{"compound": "Ag2SiTe3", "space_group": "#44", "method": "r2SCAN+SOC", "volume [Å³/atom]": 30.6}
{"compound": "C20H16Br2", "space_group": "#2", "method": "r2SCAN+rVV10", "calculated least direct gap [eV]": 3.37}
{"compound": "Be2Cl6Te7", "space_group": "#58", "system": "O dopant on a Cl site, Wyckoff site 8h, x = 0.14, y = 0.15, z = 0.15", "method": "r2SCAN+rVV10 with HSE06 band edges", "transition level above valence band (0/-1) [eV]": 0.69, "transition level below conduction band (0/-1) [eV]": 1.11}
{"compound": "wurtzite CdSe", "space_group": "P63mc", "method": "r2SCAN+rVV10 and r2SCAN", "remark": "signs depend on the cell's orientation", "piezoelectric strain coefficient (d15) [pC/N]": -12.3, "piezoelectric strain coefficient (d31) [pC/N]": -4.2, "piezoelectric strain coefficient (d33) [pC/N]": 7.9, "measured": "piezoelectric coefficient d15 -10.5 pC/N (hexagonal, single crystal), piezoelectric coefficient d31 -3.92 pC/N (single crystal), piezoelectric coefficient d33 7.8 pC/N (hexagonal, single crystal)"}
{"compound": "SrLaPd2P2", "space_group": "P63/mmc", "method": "DFT-r2SCAN", "elastic constant (C11) [GPa]": 175, "elastic constant (C12) [GPa]": 91.8, "elastic constant (C13) [GPa]": 44.4, "elastic constant (C33) [GPa]": 133, "elastic constant (C44) [GPa]": 35.9}
{"compound": "Al4Au8Y", "space_group": "#139", "method": "DFT-r2SCAN", "shear modulus [GPa]": 32.2, "Young's modulus [GPa]": 88.4, "Poisson ratio": 0.37, "density [g/cm³]": 12.9, "hydrostatic bulk modulus [GPa]": 116, "universal anisotropy index": 0.96}
{"compound": "FO3PSn", "space_group": "#14", "system": "O self-interstitial, in the growth environment that most promotes this defect", "method": "r2SCAN+rVV10 with HSE06 band edges", "remark": "further charges may be stable", "formation energy with Fermi level in mid gap [eV]": 1.34}
{"compound": "HfRh2Sb2Zr", "space_group": "#160", "method": "DFT-r2SCAN", "shear modulus [GPa]": 69.8, "Young's modulus [GPa]": 181, "Poisson ratio": 0.30, "density [g/cm³]": 9.64, "hydrostatic bulk modulus [GPa]": 151, "universal anisotropy index": 0.01}
{"compound": "BCa2N2", "space_group": "#139", "method": "DFT-r2SCAN", "log moment slope with log volume": 0.81, "hydrostatic bulk modulus [GPa]": 61.0}
{"compound": "Mo(S0.1165Te0.8835)2", "space_group": "#194", "system": "random mixed crystal", "method": "DFT-HSE06", "calculated band gap with spin-orbit coupling [eV]": 1.25, "calculated least direct gap [eV]": 1.46, "calculated gap bowing [eV]": 0.14}
{"compound": "CoCs4Cu4F24MgSc", "space_group": "#10", "method": "r2SCAN+U", "remark": "the magnetic order is undecided", "largest atomic moment [μB]": 3.00, "magnetisation [T]": 0.08, "lead of parallel spins over the best other order [meV per magnetic atom]": -65}
{"compound": "Ru3V", "space_group": "#194", "method": "DFT-r2SCAN", "elastic constant (C11) [GPa]": 438, "elastic constant (C12) [GPa]": 220, "elastic constant (C13) [GPa]": 209, "elastic constant (C33) [GPa]": 487, "elastic constant (C44) [GPa]": 117}
{"compound": "MgSSe (Se fraction 0.0625)–ZnSTe (Te fraction 0.1875) heterointerface (substrate: GaAs(001))", "method": "HSE06 + SOC", "electron barrier from the first layer into the second [eV]": -0.438, "hole barrier from the first layer into the second [eV]": -1.597, "calculated first layer's gap [eV]": 4.348, "calculated second layer's gap [eV]": 2.313}
{"compound": "ε-Cu3Sn", "space_group": "Pmmn", "method": "r2SCAN+rVV10, from the Fermi surface", "mean plasma frequency [eV]": 7.50}
{"compound": "Ti2WZn", "space_group": "#123", "method": "DFT-r2SCAN", "remark": "metallic, and in good metals electrons carry most of the heat", "bulk over shear modulus": 2.53, "longitudinal sound speed [km/s]": 4.97, "transverse sound speed [km/s]": 2.53, "mean sound speed [km/s]": 2.83, "Debye temperature [K]": 336, "minimum lattice thermal conductivity [W/(m K)]": 0.89}
{"compound": "GdIn3O6", "space_group": "#5", "method": "DFT-r2SCAN", "volume [Å³/atom]": 13.8}